crystal; symmetry; method; result
VZn3; R-3m; DFT (r2SCAN); mean spins with what they induce (V) 1.51 μB
V2W; P-3m1; DFT (r2SCAN); mean spins with what they induce (V) 0.22 μB
FrCrF4; P-62m; r2SCAN+U; mean spins with what they induce (Cr) 3 μB
RbTl2VCl5; Immm; r2SCAN+U+rVV10; mean spins with what they induce (V) 3 μB